Computed values

Within r2SCAN with spin–orbit coupling, negative charge carriers (e⁻) in AgCd₂GaS₄ (space group #121) is found to have a Seebeck coefficient (1e+18 cm⁻³ doping, 600 K) of -359 uV/K, a Seebeck coefficient (1e+19 cm⁻³ doping, 600 K) of -175 uV/K and a Seebeck coefficient (1e+20 cm⁻³ doping, 600 K) of -56 uV/K. Within r2SCAN with spin–orbit coupling, negative charge carriers (e⁻) in CdSb-type zinc monoantimonide (remark: The undoped crystal's own electrons and holes change the coefficient by 10 μV/K or more up to 10¹⁹ per cm³ at 600 K and up to 10¹⁹ at 900 K, and the second set's often at heavier doping and lower temperature too. Those values hang on the gap, and on giving electrons and holes the same relaxation time. r2SCAN usually makes a gap too narrow. HSE06 gives these bands a gap of 0.57 eV) is found to have a Seebeck coefficient (1e+18 cm⁻³ doping, 600 K) of -254 uV/K, a Seebeck coefficient (1e+19 cm⁻³ doping, 600 K) of -347 uV/K, a Seebeck coefficient (1e+20 cm⁻³ doping, 600 K) of -180 uV/K and a Seebeck coefficient (1e+21 cm⁻³ doping, 600 K) of -84 uV/K. Within HSE06 with spin–orbit coupling, p-type carriers in stillwellite-type AsBBaO₅ is found to have a Seebeck coefficient (1e+18 cm⁻³ doping, 600 K) of 724 uV/K, a Seebeck coefficient (1e+19 cm⁻³ doping, 600 K) of 525 uV/K, a Seebeck coefficient (1e+20 cm⁻³ doping, 600 K) of 326 uV/K and a Seebeck coefficient (1e+21 cm⁻³ doping, 600 K) of 116 uV/K. Electrons in TlHoS2 (space group R-3m) was studied in HSE, where its Seebeck coefficient (1e+18 cm⁻³ doping, 600 K) equals -668 uV/K, its Seebeck coefficient (1e+19 cm⁻³ doping, 600 K) equals -470 uV/K, its Seebeck coefficient (1e+20 cm⁻³ doping, 600 K) equals -274 uV/K and its Seebeck coefficient (1e+21 cm⁻³ doping, 600 K) equals -102 uV/K. Within r2SCAN with spin–orbit coupling, electrons in alpha-GeTe (space group R3m) (remark: The undoped crystal's own electrons and holes change the coefficient by 10 μV/K or more up to 10¹⁸ per cm³ at 600 K and up to 10¹⁹ at 900 K, and the second set's often at heavier doping and lower temperature too. Those values hang on the gap, and on giving electrons and holes the same relaxation time. r2SCAN usually makes a gap too narrow. HSE06 gives these bands a gap of 0.61 eV) is found to have a Seebeck coefficient (1e+18 cm⁻³ doping, 600 K) of -288 uV/K, a Seebeck coefficient (1e+19 cm⁻³ doping, 600 K) of -357 uV/K, a Seebeck coefficient (1e+20 cm⁻³ doping, 600 K) of -210 uV/K and a Seebeck coefficient (1e+21 cm⁻³ doping, 600 K) of -131 uV/K. Within HSE, p-type carriers in Y₂Mo₃O₁₂ (yttrium molybdate) (space group #32) (remark: The holes are so heavy that they may hop rather than move in bands, which the calculation assumes) is found to have a Seebeck coefficient (1e+18 cm⁻³ doping, 600 K) of 863 uV/K, a Seebeck coefficient (1e+19 cm⁻³ doping, 600 K) of 665 uV/K, a Seebeck coefficient (1e+20 cm⁻³ doping, 600 K) of 466 uV/K and a Seebeck coefficient (1e+21 cm⁻³ doping, 600 K) of 267 uV/K. Within HSE06 with spin–orbit coupling, negative charge carriers (e⁻) in Cs₂O₁₂SrV₄ (space group #123) is found to have a Seebeck coefficient (1e+18 cm⁻³ doping, 600 K) of -714 uV/K, a Seebeck coefficient (1e+19 cm⁻³ doping, 600 K) of -516 uV/K, a Seebeck coefficient (1e+20 cm⁻³ doping, 600 K) of -321 uV/K and a Seebeck coefficient (1e+21 cm⁻³ doping, 600 K) of -145 uV/K. Electrons in γ-SeO2 (space group Pmc21) was studied in r2SCAN with spin–orbit coupling, where its Seebeck coefficient (1e+18 cm⁻³ doping, 600 K) equals -659 uV/K, its Seebeck coefficient (1e+19 cm⁻³ doping, 600 K) equals -461 uV/K, its Seebeck coefficient (1e+20 cm⁻³ doping, 600 K) equals -265 uV/K and its Seebeck coefficient (1e+21 cm⁻³ doping, 600 K) equals -95 uV/K. Within HSE06 with spin–orbit coupling, p-type carriers in C₂H₅LiS (lithium thioethoxide) (space group #14) is found to have a Seebeck coefficient (1e+18 cm⁻³ doping, 600 K) of 782 uV/K, a Seebeck coefficient (1e+19 cm⁻³ doping, 600 K) of 584 uV/K, a Seebeck coefficient (1e+20 cm⁻³ doping, 600 K) of 385 uV/K and a Seebeck coefficient (1e+21 cm⁻³ doping, 600 K) of 182 uV/K. Within r2SCAN with spin–orbit coupling, negative charge carriers (e⁻) in SnTe₄Y₂ (space group #12) (remark: The undoped crystal's own electrons and holes change the coefficient by 10 μV/K or more up to 10¹⁸ per cm³ at 600 K and up to 10¹⁹ at 900 K, and the second set's often at heavier doping and lower temperature too. Those values hang on the gap, and on giving electrons and holes the same relaxation time. r2SCAN usually makes a gap too narrow. HSE06 gives these bands a gap of 0.77 eV) is found to have a Seebeck coefficient (1e+18 cm⁻³ doping, 600 K) of -544 uV/K, a Seebeck coefficient (1e+19 cm⁻³ doping, 600 K) of -400 uV/K, a Seebeck coefficient (1e+20 cm⁻³ doping, 600 K) of -213 uV/K and a Seebeck coefficient (1e+21 cm⁻³ doping, 600 K) of -61 uV/K. Holes in HoAgTe2 (space group P-421m) was studied in HSE, where its Seebeck coefficient (1e+18 cm⁻³ doping, 600 K) equals 485 uV/K, its Seebeck coefficient (1e+19 cm⁻³ doping, 600 K) equals 293 uV/K, its Seebeck coefficient (1e+20 cm⁻³ doping, 600 K) equals 149 uV/K and its Seebeck coefficient (1e+21 cm⁻³ doping, 600 K) equals 83 uV/K. Negative charge carriers (e⁻) in MgSb₂F₁₂ (magnesium hexafluoroantimonate) (space group #2) was studied in HSE06 with spin–orbit coupling, where its Seebeck coefficient (1e+18 cm⁻³ doping, 600 K) equals -550 uV/K, its Seebeck coefficient (1e+19 cm⁻³ doping, 600 K) equals -354 uV/K, its Seebeck coefficient (1e+20 cm⁻³ doping, 600 K) equals -169 uV/K and its Seebeck coefficient (1e+21 cm⁻³ doping, 600 K) equals -45 uV/K. Within HSE06 with spin–orbit coupling, p-type carriers in Ba₂CaGa₂P₄ (space group #12) is found to have a Seebeck coefficient (1e+18 cm⁻³ doping, 600 K) of 688 uV/K, a Seebeck coefficient (1e+19 cm⁻³ doping, 600 K) of 493 uV/K, a Seebeck coefficient (1e+20 cm⁻³ doping, 600 K) of 295 uV/K and a Seebeck coefficient (1e+21 cm⁻³ doping, 600 K) of 105 uV/K. Within r2SCAN with spin–orbit coupling, negative charge carriers (e⁻) in AuCoS₂ (space group #194) (remark: The undoped crystal's own electrons and holes change the coefficient by 10 μV/K or more up to 10¹⁹ per cm³ at 600 K and up to 10²⁰ at 900 K, and the second set's often at heavier doping and lower temperature too. Those values hang on the gap, and on giving electrons and holes the same relaxation time. r2SCAN usually makes a gap too narrow. HSE06 gives these bands a gap of 1.17 eV) is found to have a Seebeck coefficient (1e+18 cm⁻³ doping, 600 K) of -313 uV/K, a Seebeck coefficient (1e+19 cm⁻³ doping, 600 K) of -473 uV/K, a Seebeck coefficient (1e+20 cm⁻³ doping, 600 K) of -308 uV/K and a Seebeck coefficient (1e+21 cm⁻³ doping, 600 K) of -142 uV/K. Negative charge carriers (e⁻) in O₇Ta₂Th (space group #12) was studied in r2SCAN with spin–orbit coupling, where its Seebeck coefficient (1e+18 cm⁻³ doping, 600 K) equals -633 uV/K, its Seebeck coefficient (1e+19 cm⁻³ doping, 600 K) equals -435 uV/K, its Seebeck coefficient (1e+20 cm⁻³ doping, 600 K) equals -238 uV/K and its Seebeck coefficient (1e+21 cm⁻³ doping, 600 K) equals -60 uV/K. P-type carriers in AgBiSSe (space group #186) was studied in r2SCAN with spin–orbit coupling (remark: The undoped crystal's own electrons and holes change the coefficient by 10 μV/K or more up to 10¹⁹ per cm³ at 600 K and up to 10²⁰ at 900 K, and the second set's often at heavier doping and lower temperature too. Those values, of which some even have their sign reversed, hang on the gap, and on giving electrons and holes the same relaxation time. r2SCAN usually makes a gap too narrow. HSE06 gives these bands a gap of 0.85 eV), where its Seebeck coefficient (1e+18 cm⁻³ doping, 600 K) equals 238 uV/K, its Seebeck coefficient (1e+19 cm⁻³ doping, 600 K) equals 575 uV/K, its Seebeck coefficient (1e+20 cm⁻³ doping, 600 K) equals 388 uV/K and its Seebeck coefficient (1e+21 cm⁻³ doping, 600 K) equals 196 uV/K. Within r2SCAN with spin–orbit coupling, p-type carriers in Ag₂BiO₃ (space group #34) (remark: The undoped crystal's own electrons and holes change the coefficient by 10 μV/K or more up to 10¹⁹ per cm³ at 900 K, and the second set's often at heavier doping and lower temperature too. Those values hang on the gap, and on giving electrons and holes the same relaxation time. r2SCAN usually makes a gap too narrow. HSE06 gives these bands a gap of 1.50 eV) is found to have a Seebeck coefficient (1e+18 cm⁻³ doping, 600 K) of 636 uV/K, a Seebeck coefficient (1e+19 cm⁻³ doping, 600 K) of 440 uV/K, a Seebeck coefficient (1e+20 cm⁻³ doping, 600 K) of 251 uV/K and a Seebeck coefficient (1e+21 cm⁻³ doping, 600 K) of 111 uV/K. Electrons in GaSbS3 (space group Pnma) was studied in r2SCAN with spin–orbit coupling, where its Seebeck coefficient (1e+18 cm⁻³ doping, 600 K) equals -550 uV/K, its Seebeck coefficient (1e+19 cm⁻³ doping, 600 K) equals -353 uV/K, its Seebeck coefficient (1e+20 cm⁻³ doping, 600 K) equals -172 uV/K and its Seebeck coefficient (1e+21 cm⁻³ doping, 600 K) equals -56 uV/K. Within r2SCAN with spin–orbit coupling, p-type carriers in S₅SeSr₆ (space group #12) is found to have a Seebeck coefficient (1e+18 cm⁻³ doping, 600 K) of 645 uV/K, a Seebeck coefficient (1e+19 cm⁻³ doping, 600 K) of 448 uV/K, a Seebeck coefficient (1e+20 cm⁻³ doping, 600 K) of 258 uV/K and a Seebeck coefficient (1e+21 cm⁻³ doping, 600 K) of 113 uV/K. Negative charge carriers (e⁻) in ordered MoSe₁.₅S₀.₅ (space group #156) was studied in r2SCAN with spin–orbit coupling (remark: The undoped crystal's own electrons and holes change the coefficient by 10 μV/K or more up to 10¹⁹ per cm³ at 900 K, and the second set's often at heavier doping and lower temperature too. Those values hang on the gap, and on giving electrons and holes the same relaxation time. r2SCAN usually makes a gap too narrow. HSE06 gives these bands a gap of 1.19 eV), where its Seebeck coefficient (1e+18 cm⁻³ doping, 600 K) equals -666 uV/K, its Seebeck coefficient (1e+19 cm⁻³ doping, 600 K) equals -470 uV/K, its Seebeck coefficient (1e+20 cm⁻³ doping, 600 K) equals -279 uV/K and its Seebeck coefficient (1e+21 cm⁻³ doping, 600 K) equals -119 uV/K. Holes in Ba3P2S8 (space group P-3m1) was studied in r2SCAN with spin–orbit coupling, where its Seebeck coefficient (1e+18 cm⁻³ doping, 600 K) equals 606 uV/K, its Seebeck coefficient (1e+19 cm⁻³ doping, 600 K) equals 409 uV/K, its Seebeck coefficient (1e+20 cm⁻³ doping, 600 K) equals 218 uV/K and its Seebeck coefficient (1e+21 cm⁻³ doping, 600 K) equals 106 uV/K. Negative charge carriers (e⁻) in pyrite-type palladium diarsenide was studied in r2SCAN with spin–orbit coupling (remark: The undoped crystal's own electrons and holes change the coefficient by 10 μV/K or more up to 10²¹ per cm³ at 300 K, up to 10²¹ at 600 K and up to 10²¹ at 900 K, and the second set's often at heavier doping and lower temperature too. Those values, of which some even have their sign reversed, hang on the overlap, and on giving electrons and holes the same relaxation time. r2SCAN can close a real gap. HSE06 gives these bands no gap), where its Seebeck coefficient (1e+18 cm⁻³ doping, 600 K) equals 21 uV/K, its Seebeck coefficient (1e+19 cm⁻³ doping, 600 K) equals 21 uV/K, its Seebeck coefficient (1e+20 cm⁻³ doping, 600 K) equals 16 uV/K and its Seebeck coefficient (1e+21 cm⁻³ doping, 600 K) equals -30 uV/K. Within HSE06 with spin–orbit coupling, p-type carriers in GeO₂ (germanium(IV) oxide) (space group #5) (remark: The holes are so heavy that they may hop rather than move in bands, which the calculation assumes) is found to have a Seebeck coefficient (1e+18 cm⁻³ doping, 600 K) of 815 uV/K, a Seebeck coefficient (1e+19 cm⁻³ doping, 600 K) of 616 uV/K, a Seebeck coefficient (1e+20 cm⁻³ doping, 600 K) of 418 uV/K and a Seebeck coefficient (1e+21 cm⁻³ doping, 600 K) of 224 uV/K. Within HSE06 with spin–orbit coupling, negative charge carriers (e⁻) in Ba₄In₆O₁₃ (space group #45) is found to have a Seebeck coefficient (1e+18 cm⁻³ doping, 600 K) of -427 uV/K, a Seebeck coefficient (1e+19 cm⁻³ doping, 600 K) of -234 uV/K and a Seebeck coefficient (1e+20 cm⁻³ doping, 600 K) of -83 uV/K.